{"compound": "WGeSi2O8", "space_group": "P3m1", "method": "GGA-PBEsol", "unit cell volume (12 atoms) [Å³]": 258.5, "volume per atom [Å³]": 21.54}
{"compound": "rhombohedral As3 Ga4 In3 P4", "space_group": "No. 160", "method": "r2SCAN+rVV10", "unit cell volume (hexagonal axes) [Å³]": 982.8, "number of atoms in the cell": 42, "volume per atom [Å³]": 23.40}
{"compound": "tetragonal Au1 Cu1 Ga2 Se4", "space_group": "No. 82", "method": "r²SCAN", "cell volume V [Å³]": 370.2, "number of atoms in the cell": 16, "volume per atom [Å³]": 23.14}
{"compound": "orthorhombic Cl1 Cs2 I3 Mg1", "space_group": "No. 71", "method": "PBEsol+D3(BJ)", "cell volume [Å³]": 531.2, "number of formula units Z": 2}
{"compound": "orthorhombic Ga1 Hf1 Ta1", "space_group": "No. 46", "method": "r²SCAN", "unit-cell volume [Å³]": 215.8, "number of atoms in the cell": 12}
{"compound": "orthorhombic F8 Mg1 Zn3", "space_group": "No. 71", "method": "GGA-PBEsol", "cell volume [Å³]": 275.3, "number of atoms in the cell": 24, "volume per atom [Å³]": 11.47}
{"compound": "La2CaAl", "space_group": "P4mm", "method": "vdW-DF-C09", "cell volume V [Å³]": 123.9, "number of atoms in the cell": 4}
{"compound": "Ga5C4", "space_group": "P-1", "method": "r²SCAN", "volume of the conventional unit cell (54 atoms) [Å³]": 805.1, "volume per atom [Å³]": 14.91}